With r²SCAN+rVV10, we obtain for amorphous In49Sn36Ga15 oxide (remark: a learned potential made the glass) a density of 6.614 g/cm³, a Young's modulus of 118.365 GPa, a mean coordination of the cations of 5.604, a mean bond length of 2.094 Å and a formation energy of -1.807 eV/atom.
Calculations on amorphous iron-tantalum-boron (60 at.% Fe, 8 at.% Ta and 32 at.% B) with r2SCAN (remark: a learned potential made the glass) yield a density of 8.388 g/cm³ and a formation energy of -0.046 eV/atom.